1. NiPd5 (space group P-62m): GGA-PBEsol (remark: doubtful: two programs disagree under PBEsol) unit cell volume 84.28 Å³, number of atoms in the cell 6, volume per atom 14.05 Å³
2. Ba2Mn3Sb2O2 (space group I4/mmm): PET-OMat-S (machine-learned potential) (remark: doubtful: it relaxed to a cell whose proportions differ from the given one's by over 8%) unit cell volume (18 atoms) 425.6 Å³